[r2SCAN] Cs2 H7 Os1 (#15): sizes of spin moments (with spin-orbit coupling, Os) = 0.23 μB
[r2SCAN+U] Cl6 Np1 Rb2 Tl1 (#14): sizes of spin moments (with spin-orbit coupling, Np) = 3.57 μB, net spin moment (with spin-orbit coupling) = 3.88 μB per formula unit